Simulation summary

## cubic In4Ni3Pd [Im-3m]
PBEsol+DMFT results
γ: 9.520 mJ/(mol K²)

## cubic Cr3Ni [Pm-3n]
PBEsol+DMFT results
γ: 18.604 mJ/(mol K²)